orthorhombic Ba2NiZn (#38) by r2SCAN+rVV10 → net moment 0.00 μB per formula unit
trigonal Ba3MgTaNbO9 (#156) by DFT (r2SCAN) → net moment 0.00 μB per formula unit
Fe2PtB2 (P4/mbm) by DFT (PBEsol) (remark: another spin order may be lower) → net moment 3.85 μB per formula unit
SrBr2 (Pmn21) by DFT (r2SCAN) → net moment 0.00 μB per formula unit
rhombohedral Li2HfN2 (#166) by DFT (r2SCAN) → net moment 0.00 μB per formula unit
monoclinic Y7Cu16Sc8GaTe32 (#8) by DFT (r2SCAN) → net moment 0.00 μB per formula unit
hexagonal PtVSi (#194) by DFT (PBEsol) → net moment 0.40 μB per formula unit
hexagonal Ti4Se3S (#187) by DFT (r2SCAN) → net moment 0.00 μB per formula unit